DFT-r2SCAN predicts that NaLi₃Hg₂O₄ (space group #21) has a shear modulus of 12 GPa and a Young's modulus of 32 GPa.
DFT-r2SCAN gives Sr₂CuO₄ (space group #139) a shear modulus of 67.0 GPa, a Young's modulus of 170 GPa, a Poisson ratio of 0.27, a density of 5.54 g/cm³, a hydrostatic bulk modulus of 121 GPa and a universal anisotropy index of 0.12.
DFT-r2SCAN gives Y4Pd3Ag (space group Pmm2) a shear modulus of 25.9 GPa, a Young's modulus of 70.5 GPa, a Poisson ratio of 0.36, a density of 7.10 g/cm³, a hydrostatic bulk modulus of 82.1 GPa and a universal anisotropy index of 0.32.
DFT-PBEsol gives LiIr₂SnGe₂ (space group #194) a shear modulus of 63 GPa and a Young's modulus of 166 GPa.
DFT-r2SCAN gives Hf3Fe2Pd (space group P4/mmm) a shear modulus of 59.9 GPa, a Young's modulus of 159 GPa, a Poisson ratio of 0.33, a density of 12.6 g/cm³, a hydrostatic bulk modulus of 153 GPa and a universal anisotropy index of 0.14.
DFT-r2SCAN gives Sc₆Fe₂Pb (space group #71) a shear modulus of 37 GPa and a Young's modulus of 94 GPa.
DFT-r2SCAN predicts that YSn₂ (space group #63) has a shear modulus of 40.3 GPa, a Young's modulus of 99.6 GPa, a Poisson ratio of 0.23, a density of 6.85 g/cm³, a hydrostatic bulk modulus of 60.7 GPa and a universal anisotropy index of 0.53.
r2SCAN+rVV10 predicts that C26H22MnN12 (space group P-1) has a shear modulus of 5.0 GPa, a Young's modulus of 13.3 GPa, a Poisson ratio of 0.34, a density of 1.50 g/cm³, a hydrostatic bulk modulus of 12.8 GPa and a universal anisotropy index of 6.0.
DFT-r2SCAN gives TiNbO₃N (space group #4) a shear modulus of 85 GPa and a Young's modulus of 226 GPa.
DFT-r2SCAN predicts that Zr₃FeSi₃ (space group #12) has a shear modulus of 95.2 GPa, a Young's modulus of 235 GPa, a Poisson ratio of 0.23, a density of 5.88 g/cm³, a hydrostatic bulk modulus of 147 GPa and a universal anisotropy index of 0.41.
DFT-r2SCAN gives BaSr₂Sc₆Zr₆Sb₆S₃ (space group #71) a shear modulus of 37 GPa and a Young's modulus of 96 GPa.
DFT-r2SCAN gives YScSi2O4N2 (space group Pbca) a shear modulus of 94 GPa and a Young's modulus of 235 GPa.
DFT-r2SCAN gives MgHfTiZnAl₄ (space group #25) a shear modulus of 78.6 GPa and a Young's modulus of 188 GPa.
DFT-r2SCAN predicts that Ni2In-type MnPtGa has a shear modulus of 47.6 GPa, a Young's modulus of 129 GPa, a Poisson ratio of 0.36, a density of 11.7 g/cm³, a hydrostatic bulk modulus of 146 GPa and a universal anisotropy index of 0.77.
r2SCAN+U gives Ti3VO8 (space group C222) a shear modulus of 52 GPa.
DFT-r2SCAN predicts that La2Ru12P7 (space group P-6) has a shear modulus of 106 GPa, a Young's modulus of 275 GPa, a Poisson ratio of 0.30, a density of 9.24 g/cm³, a hydrostatic bulk modulus of 225 GPa and a universal anisotropy index of 0.23.